α-cesium chloride(110) surface, outermost layer CsCl, subsurface CsCl / r2SCAN+rVV10 / surface energy: 0.27 J/m2
AlCrS₃ (Cmc2₁) / r2SCAN+rVV10 / root-mean-square displacement of Al along one axis at 0 K: 0.052 Å / root-mean-square displacement of Cr along one axis at 0 K: 0.042 Å / root-mean-square displacement of S along one axis at 0 K: 0.050 Å
Y4Co2Ga5 (P2/m) / r2SCAN meta-GGA / mean Bader charge on yttrium atoms: 1.54 e / mean Bader charge on cobalt atoms: -1.05 e / mean Bader charge on gallium atoms: -0.81 e
Na₂Ti₂Sb₂O(103) surface (I4/mmm), outermost layer a half-occupied layer of Ti, subsurface Na / r2SCAN meta-GGA / tensile surface stress τ averaged over in-plane directions: 0.1 N/m
ordered RbI₀.₆Br₀.₄ (C2/m) / r2SCAN+rVV10 shifted to the HSE06 gap / n∞: 1.67 / high-frequency relative permittivity: 2.78 / index of refraction at 589 nm: 1.70 / double refraction at long wavelengths: 0.002 / birefringence value (Δn) at λ = 589 nm: 0.003 / Abbe value: 30
Bi3InS6 (R3m) / r2SCAN+rVV10 / average frequency weighted by the Bi partial VDOS: 78 cm⁻¹ / average frequency weighted by the In partial VDOS: 102 cm⁻¹ / average frequency weighted by the S partial VDOS: 203 cm⁻¹
Zn₂Hg₄TeSSe₄ (Cm), superlattice with 2/2 periodicity / SG4 / E_f: -0.29 eV/atom
WSe₂ (0001) (P6₃/mmc) with a Ba₅Ta₄O₁₅ (0001) (P3̄m1) overlayer / r2SCAN+rVV10 with HSE06 band edges / band offset VBM(Ba₅Ta₄O₁₅) − VBM(WSe₂): -1.07 eV / band offset CBM(Ba₅Ta₄O₁₅) − CBM(WSe₂): 1.87 eV
non-crystalline Si₀.₆₁La₀.₃₄Al₀.₀₅OxNy (N/(N+O) = 0.19) / r2SCAN+rVV10 (remark: a learned potential made the glass) / harmonic specific heat at 500 K: 0.597 J g⁻¹ K⁻¹ / harmonic specific heat at 600 K: 0.628 J g⁻¹ K⁻¹
BeCdSi2As4 (I-4) / r2SCAN meta-GGA / high-frequency relative permittivity: 10.7 / ionic dielectric constant: 1.65 / real part of the refractive index: 3.27 / double refraction: 0.054 / electronic zero-frequency reflectivity R(0): 0.283 / electronic contribution to the polarizability: 31.2 Å³ per formula unit
Mg₂SnGeN₄ (Pmn2₁), vacancy on the tin sublattice / r2SCAN with HSE06 band edges (remark: further charges may be stable) / unpaired-electron count n_unp at a net charge of +4: 0.00 / unpaired-electron count n_unp at a net charge of +3: 1 / unpaired-electron count n_unp at a net charge of +2: 0.00 / unpaired-electron count n_unp at a net charge of +1: 1 / unpaired-electron count n_unp at a net charge of 0: 0.00 / unpaired-electron count n_unp at a net charge of -1: 3
CaIn₂Se₄ (Cmcm) / r2SCAN+rVV10 / electron effective mass m*: 0.27 m0
YAu₃P₂ (P2₁/m) / r2SCAN+rVV10 / E_f: -0.54 eV/atom
A15 Nb₃Bi / r2SCAN+rVV10 / average volume per atom: 19.1 A^3/atom
SrBa (Pm-3m) / HSE06 hybrid DFT / average volume per atom: 62.0 A^3/atom
BiSbTe2 (P3m1) / r2SCAN+rVV10 (remark: metallic, and in good metals electrons carry most of the heat) / ratio of bulk modulus to shear modulus: 1.82 / speed of longitudinal sound waves: 2.67 km/s / speed of sound (transverse waves): 1.50 km/s / average speed of sound: 1.67 km/s / TD: 153 K / amorphous limit of the lattice thermal conductivity: 0.30 W/m·K
Ag₂AsTeS₄ (P1) / r2SCAN+rVV10 / Re εr at 633 nm wavelength: 7.4 / Im(ε) at 633 nm: 3.8
Ac₂Pd₂Au (Cmmm) / r2SCAN meta-GGA / worst-axis resistivity scaling figure of merit ρ0 × λ: 17.2 ×10⁻¹⁶ Ω m²
delafossite CuCoO₂ (R3̄m) / r2SCAN+U / electron–LO-phonon coupling constant αe: 0.197 / polaronic binding energy of a conduction electron: 15 meV / polaron mass for electrons: 0.87 m0 / mean LO phonon frequency ωLO: 78 meV
Td-tungsten ditelluride, negative charge carriers (e⁻) / HSE06 + spin-orbit coupling / maximum PF/τ at 300 K: 5.6 ×10¹⁰ W/(m K² s) / maximum PF/τ at 600 K: 16 ×10¹⁰ W/(m K² s) / maximum PF/τ at 900 K: 25 ×10¹⁰ W/(m K² s)
Li2HgSiSe4 (I-42m) / r2SCAN+rVV10 / calculated band-gap energy: 1.64 eV
CsRb2TaPo4 (I-42m) / r2SCAN + spin-orbit coupling / hole-band spin splitting: 12 meV / α (VB spin splitting): 0.27 eV Å / conduction-band spin splitting: 7 meV / linear spin-splitting coefficient of the conduction band: 0.16 eV Å
SrCu₂Al (R3m) / r2SCAN meta-GGA / absorption cross section per particle volume (C_abs/V) for a small sphere immersed in water, 400 to 700 nm: 41 μm²/μm³ / absorption cross section per particle volume (C_abs/V) for a small sphere immersed in water, 700 to 1350 nm: 4.9 μm²/μm³
K2CuHgInS4 (C2/c) / HSE06 hybrid DFT / calculated band-gap energy: 2.68 eV
RbTlBe₂F₆ (Imma) / HSE06 hybrid DFT / calculated band-gap energy: 5.45 eV
RbScSnCl₆ (P312) / r2SCAN+rVV10 shifted to the HSE06 gap / direct absorption onset at α = 1 μm⁻¹: 4.22 eV / calculated offset of the absorption onset above the band gap: 0.02 eV / direct absorption onset at α = 10 μm⁻¹: 4.22 eV / direct contribution to the absorption coefficient at 589 nm: 0.00 per μm / limiting efficiency of a 0.5-micrometre-thick solar cell based on the direct absorption spectrum: 0.0 %
C8H21NO4S (P-1) / r2SCAN+rVV10 / E(VB) − E(VB−1): 0.05 eV
Cr₂FeIr₃ (Cmmm) / r2SCAN + spin-orbit coupling / orbital moment μL of Cr for spins parallel to the a axis: 0.063 μ_B / orbital moment μL of Fe for spins parallel to the a axis: 0.077 μ_B / orbital magnetic moment of chromium with spins along the b axis: 0.060 μ_B / orbital magnetic moment of iron with spins along the b axis: 0.076 μ_B
a-ZrO₂ with a BaSb metal gate / r2SCAN with HSE06 band edges (remark: a learned potential made the glass; doubtful) / hole injection barrier: 4.33 eV
MgAg₆Sb (P4/mmm) / r2SCAN meta-GGA / Sb NQCC (absolute value): 177 MHz / highest nuclear quadrupole resonance frequency of antimony: 53.0 MHz
C₆H₂O₂F₄ (P2₁/c) / r2SCAN+rVV10 shifted to the HSE06 gap / index of refraction at 589 nm for light polarized 19° from the c-axis: 1.57 / refractive index at 589 nm for light polarized along b: 1.69 / index of refraction at 37° to the a-axis for a wavelength of 589 nm: 1.89
Cs₂LiH₃ (Cmcm) / r2SCAN shifted to the HSE06 gap / refractive index along the a axis at 589 nm: 1.76 / refractive index at 589 nm for light polarized along b: 1.74 / refractive index nc at 589 nm: 1.75